Simulation summary

Formula	Space group	Method	Result
MoBr2Cl	Pmmn	r²SCAN+U+rVV10	electron occupation of the 4d subshell per molybdenum atom 4.6; Mo 4d-band center vs. VBM (occupied states) -2.55 eV; electron occupation of the 4p subshell per bromine atom 5.3; Br 4p-band center vs. VBM (occupied states) -1.90 eV; electron occupation of the 3p subshell per chlorine atom 5.4; Cl 3p-band center vs. VBM (occupied states) -2.60 eV
C$_{9}$H$_{13}$Cl$_{2}$N$_{3}$O	#2	r²SCAN+rVV10	electron occupation of the 2p subshell per carbon atom 2.7; C 2p-band center vs. VBM (occupied states) -5.32 eV; electron occupation of the 1s subshell per hydrogen atom 0.5; H 1s-band center vs. VBM (occupied states) -6.83 eV; electron occupation of the 2p subshell per oxygen atom 5.0; O 2p-band center vs. VBM (occupied states) -4.89 eV
intermetallic Mo$_{4}$Mn	#87	DFT (r2SCAN)	electron occupation of the 4d subshell per molybdenum atom 5.2; barycentre of the filled part of the Mo 4d band referenced to the Fermi energy -2.62 eV; electron occupation of the 3d subshell per manganese atom 5.6; barycentre of the filled part of the Mn 3d band referenced to the Fermi energy -2.62 eV
intermetallic NiPdAu$_{2}$Bi$_{6}$	#14	r²SCAN+rVV10	electron occupation of the 3d subshell per nickel atom 8.9; barycentre of the filled part of the Ni 3d band referenced to the Fermi energy -1.99 eV; electron occupation of the 4d subshell per palladium atom 9.3; barycentre of the filled part of the Pd 4d band referenced to the Fermi energy -3.14 eV; electron occupation of the 5d subshell per gold atom 9.6; barycentre of the filled part of the Au 5d band referenced to the Fermi energy -4.84 eV
intermetallic Sr$_{2}$Zn$_{3}$GaSn$_{4}$	#115	DFT (r2SCAN)	electron occupation of the 3d subshell per zinc atom 10; barycentre of the filled part of the Zn 3d band referenced to the Fermi energy -7.89 eV; electron occupation of the 4s subshell per gallium atom 1.3; barycentre of the filled part of the Ga 4s band referenced to the Fermi energy -6.58 eV; electron occupation of the 4p subshell per gallium atom 2.3; barycentre of the filled part of the Ga 4p band referenced to the Fermi energy -4.09 eV
Zr$_{2}$Ni$_{2}$InSb (zirconium nickel indium antimonide)	#122	DFT (r2SCAN)	electron occupation of the 5p subshell per indium atom 2.6; In 5p-band center vs. VBM (occupied states) -1.77 eV; electron occupation of the 5s subshell per antimony atom 1.5; Sb 5s-band center vs. VBM (occupied states) -10.07 eV; electron occupation of the 5p subshell per antimony atom 3.7; Sb 5p-band center vs. VBM (occupied states) -3.42 eV
Sc6CP2S3	C2/m	DFT (r2SCAN)	electron occupation of the 3p subshell per sulfur atom 4.8; barycentre of the filled part of the S 3p band referenced to the Fermi energy -4.93 eV
HfCrGe	P-62m	DFT (r2SCAN)	electron occupation of the 5d subshell per hafnium atom 3.1; barycentre of the filled part of the Hf 5d band referenced to the Fermi energy -2.33 eV; electron occupation of the 3d subshell per chromium atom 5.1; barycentre of the filled part of the Cr 3d band referenced to the Fermi energy -1.82 eV; electron occupation of the 4s subshell per germanium atom 1.3; barycentre of the filled part of the Ge 4s band referenced to the Fermi energy -9.52 eV